| Formula | Space group | Functional | Remark | Result |
|---|---|---|---|---|
| Cs2P3 | No. 69 | HSEsol | - | electronic permittivity 4.49; lowest optical vibration at Γ 21 cm⁻¹; highest vibration at Γ, with the longitudinal shift 545 cm⁻¹ |
| Ag2PdF5 | No. 71 | HSE | - | electronic permittivity 3.71; refractive index 1.93; birefringence 0.426; reflectance below the gap 0.100; electronic polarisability 12.8 Å³ per formula unit |
| ZnMnCr4Se8 | F-43m | HSE | - | electronic permittivity 8.83; refractive index 2.97; birefringence 0.000; reflectance below the gap 0.246; electronic polarisability 51.4 Å³ per formula unit |
| CaNb4O11 | No. 182 | HSE | - | electronic permittivity 5.03; refractive index 2.24; birefringence 0.062; reflectance below the gap 0.147; electronic polarisability 28.3 Å³ per formula unit |
| holmium hydride oxide (HoHO) | No. 216 | HSE | - | electronic permittivity 4.23; refractive index 2.06; birefringence 0.000; reflectance below the gap 0.119; electronic polarisability 4.43 Å³ per formula unit |
| cavoite (CaV3O7) | - | HSE | - | electronic permittivity 3.52; refractive index 1.88; birefringence 0.048; reflectance below the gap 0.093; electronic polarisability 15.6 Å³ per formula unit |
| ScInS3 | Cmc21 | r²SCAN | - | electronic permittivity 6.19 |
| Ba3CuPtO6 | No. 15 | r2SCAN and HSE06 | - | electronic permittivity 4.48; ionic permittivity 8.25; refractive index 2.12; birefringence 0.175; reflectance below the gap 0.128; electronic polarisability 22.1 Å³ per formula unit |
| BaCoOS | No. 63 | HSE | - | electronic permittivity 5.05; refractive index 2.25; birefringence 0.121; reflectance below the gap 0.147; electronic polarisability 10.5 Å³ per formula unit |
| Zn4O3S | No. 121 | r²SCAN | - | electronic permittivity 4.90; ionic permittivity 4.85; refractive index 2.21; birefringence 0.033; reflectance below the gap 0.143; electronic polarisability 14.5 Å³ per formula unit |
| Ba3ScIrO6 | No. 167 | HSE | - | electronic permittivity 4.49; refractive index 2.12; birefringence 0.148; reflectance below the gap 0.129; electronic polarisability 21.8 Å³ per formula unit |
| Ba2Sc2O5 | P4/mmm | HSE | - | electronic permittivity 3.88; refractive index 1.97; birefringence 0.012; reflectance below the gap 0.107; electronic polarisability 16.5 Å³ per formula unit |
| ZnScInS3 | No. 63 | r²SCAN | has imaginary modes | electronic permittivity 7.62; refractive index 2.76; birefringence 0.036; reflectance below the gap 0.219; electronic polarisability 22.0 Å³ per formula unit; highest polar longitudinal frequency 362 cm-1 |
| tetragonal argentic oxide | - | HSE | - | electronic permittivity 11.0; refractive index 3.31; birefringence 0.759; reflectance below the gap 0.288; electronic polarisability 4.93 Å³ per formula unit |
| AgGaGeO4 | No. 82 | r²SCAN | - | electronic permittivity 3.36; ionic permittivity 3.97; refractive index 1.83; birefringence 0.022; reflectance below the gap 0.086; electronic polarisability 10.8 Å³ per formula unit |
| BaMnO(BO3) | No. 62 | r2SCAN+U and HSE06 | - | electronic permittivity 3.70; ionic permittivity 9.18; refractive index 1.92; birefringence 0.171; reflectance below the gap 0.100; electronic polarisability 10.1 Å³ per formula unit |